DFT results

* triclinic C7H8N2O3S (space group P-1): r2SCAN+rVV10 m_e* at 3° from a 3.2 m_e, m_e* at 4° from c 26 m_e, effective mass of electrons (2° from the normal to the a–c plane) 37 m_e
* PdPaBr6 (space group C2/m): r2SCAN+rVV10 conduction-band effective mass along c 0.54 m_e, effective mass of electrons along the crystallographic b axis 30 m_e